DFT results

Calculations on MoO₂ [Pnma] with r²SCAN yield an enthalpy of formation of -2.10 eV per atom. Experiment gives MoO2 (P21/c) a formation enthalpy of -588.9 kJ/mol (298 K).
Calculations on MoW₂N₆ [C222] (at 0.5 gigapascals) with r2SCAN+D3(BJ) yield a minimum optical phonon frequency ω_min at the Γ point (imaginary modes negative) of -39.66 1/cm.
With r2SCAN with HSE06 band edges, we obtain for S on Cd's site in Mg4CdS5 [I-4m2] (in the growth that favours it most) a formation energy in the +3 charge state with the Fermi level at the valence band maximum of 1.05 eV, a formation energy in the +2 charge state with the Fermi level at the valence band maximum of 0.80 eV, a formation energy in the +1 charge state with the Fermi level at the valence band maximum of 1.15 eV, a formation energy in the 0 charge state with the Fermi level at the valence band maximum of 2.24 eV, a formation energy in the -1 charge state with the Fermi level at the valence band maximum of 4.51 eV and a formation energy in the -2 charge state with the Fermi level at the valence band maximum of 6.98 eV.
Calculations on Ba₄Nd₄Zn₃PtO₁₅ [P6₃mc] with r²SCAN yield a Zn-site Vzz of 10.1 ×10²¹ V/m², a (Vxx − Vyy)/Vzz at the Zn site of 0.04, a magnitude of CQ(Zn) of 29.9 MHz and a frequency of the uppermost Zn NQR line of 8.98 MHz.
Calculations on PbSe [Cmcm] with r2SCAN+SOC (remark: The undoped crystal's own electrons and holes change the coefficient by 10 μV/K or more up to 10¹⁹ per cm³ at 900 K, and the second set's often at heavier doping and lower temperature too. Those values hang on the gap, and on giving electrons and holes the same relaxation time. r2SCAN usually makes a gap too narrow. HSE06 gives these bands a gap of 0.88 eV) yield an undoped electrical conductivity over relaxation time along the a axis at 600 K of 0.013 ×10¹⁸ per Ω m s, an undoped electrical conductivity over relaxation time along the a axis at 900 K of 0.24 ×10¹⁸ per Ω m s, a conductivity-to-relaxation-time ratio (undoped, b direction, 600 K) of 0.0065 ×10¹⁸ per Ω m s, a conductivity-to-relaxation-time ratio (undoped, b direction, 900 K) of 0.18 ×10¹⁸ per Ω m s, an intrinsic σ/τ along c at 600 K of 0.015 ×10¹⁸ per Ω m s and an intrinsic σ/τ along c at 900 K of 0.28 ×10¹⁸ per Ω m s.
With HSE06, we obtain for the (001) face of Ag₂SO₃ [P2₁/c] (O-terminated, with Ag beneath, from the bulk band edges) a conduction band minimum below the vacuum level of 3.31 eV.
Calculations on NiCo₃Si₄ [R3] with PBEsol yield a density of states within about 0.2 eV of the Fermi energy of 0.394 states/eV per atom.
With r2SCAN+rVV10, we obtain for (NH₄)₂PaF₇ [P2₁/c] a distance between the nearest nitrogen and hydrogen atoms of 1.02 Å, a distance between the nearest hydrogen and fluorine atoms of 1.76 Å and a distance between the nearest protactinium and fluorine atoms of 2.15 Å.
Calculations on amorphous Ge₂₉Si₁₃Te₄₂Se₁₆ (at.%) with r2SCAN+rVV10 (remark: a learned potential made the glass; its conductivities tend to be high) yield a Cahill-Watson-Pohl minimum thermal conductivity at room temperature of 0.28 W m-1 K-1, a Cahill minimum lattice thermal conductivity κ_min at high temperature of 0.29 W m-1 K-1, a vL of 2.44 km s⁻¹ and a S-wave velocity of 1.36 km s⁻¹.
Calculations on SrEuCu2S2F2 [P4mm] with r²SCAN yield a saturation magnetisation μ_0M_s of 0.62 T.
With r²SCAN, we obtain for Ac₆WO₁₂ [R3̄] an energy above the convex hull of 11 meV/atom, a cohesive energy (E_coh) of 6.76 eV per atom, a crystallographic density Dx of 8.62 g/cm³ and a ΔHf (incl. SOC) of -3.425 eV per atom.
Calculations on Ba₄PbS₅ [I4] with r2SCAN+SOC yield a valence-band spin-splitting energy of 1 meV and a conduction-band spin splitting of 0.00 meV.